{"formula": "RbCl8", "sg": "C2/m", "xc": "r²SCAN+rVV10", "E_hull [meV atom⁻¹]": 70, "cohesive energy per atom [eV/atom]": 1.88, "D(E_F) [per eV per atom]": 0.09, "γ_bare [mJ/(mol K²)]": 1.89, "calculated density [g/cc]": 2.46}